First-principles data

PET-OMat-S (machine-learned potential) gives TiSiC₂ (R3m) a formation energy of -0.07 eV atom⁻¹.

DFT-r2SCAN predicts that cadmium sulfate (CdSO₄) (I4₁/amd) has a formation energy of -1.49 eV atom⁻¹. As measured, CdSO4 (Pmn21) has a formation enthalpy of -933.5 kJ/mol, or -1.613 eV/atom (298 K).

DFT-r2SCAN predicts that KNa2HSe2 (P63mc) has a formation energy of -1.00 eV atom⁻¹.

DFT-r2SCAN gives lanthanum nickel manganite (La₂NiMnO₆) (P2₁/c) a volumetric mass density of 6.99 g/cm3, a formation energy with respect to competing phases of -45 meV atom⁻¹ and a cohesive energy of the solid of 6.12 eV atom⁻¹.

DFT-PBE gives Sc₂Pt₃Sn₃ (P6₃/mcm) a volumetric mass density of 10.25 g/cm3, a formation energy with respect to competing phases of 61 meV atom⁻¹, a cohesive energy of the solid of 5.12 eV atom⁻¹ and a density of states at the Fermi level of 0.40 per eV per atom.

rev-vdW-DF2 gives SnBr₂F₂ (I4/mmm) a volumetric mass density of 3.97 g/cm3.

DFT-r2SCAN predicts that rhombohedral boron carbide has an atomic volume of 7.4 Å³ per atom.

r2SCAN, for the best-conducting or the mean polarisation gives CaCu₂CdZn₂ (Cmmm) a lowest plasmon resonance energy (max-conductivity or avg. polarization) of 11.28 eV.

r2SCAN+rVV10 gives MnCu₄P₂ (P4₂/mnm) a maximum atomic magnetic moment μ_max of 4.11 μB, a saturation magnetization of 0.00 T, an absolute value of the spin polarization at E_F of 0.0 % and a magnetic energy difference ΔE = E_other − E_FM (lowest-energy other order) of -19 meV per magnetic atom.

DFT-r2SCAN predicts that Fe₉Rh₇ (Pm3̄m) has a volumetric mass density of 9.59 g/cm3, a formation energy with respect to competing phases of -2 meV atom⁻¹, a cohesive energy of the solid of 5.23 eV atom⁻¹ and a density of states at the Fermi level of 0.61 per eV per atom.

GLLB-SC predicts that wurtzite aluminum phosphide (P6₃mc) has an effective mass of electrons of 0.33 m0.

DFT-HSE06 predicts that ordered Ba₀.₅Sr₀.₅Hf₀.₅Ti₀.₅O₃ (Pmmm) has a calculated energy band gap of 3.77 eV.

DFT-PBE predicts that LiSb (P2₁/c) has a net spin moment of 0.00 μ_B/atom.

PBEsol+DMFT at 600 K predicts that inverse spinel nickel ferrite (Imma) (double counting: following, kelvin: 600) has a magnetic-ion character at the poorer band edge in DMFT, set to 0 if gapless or if a wide band determines the gap of 45 %.

r2SCAN+U predicts that NaMn₂F₇ (C2/c) has a volumetric mass density of 3.04 g/cm3.

PBEsol+DMFT at 600 K, paramagnetic predicts that manganese sulfate (MnSO₄) (I4̄2m) (double counting: following, kelvin: 600) has a DMFT-calculated electronic gap of the paramagnet of 6.3 eV, a DMFT long-time local moment along one axis in the paramagnetic state, maximum over sites of 4.9 μB and a largest DMFT instantaneous on-site magnetic moment (z component) of 4.91 μB.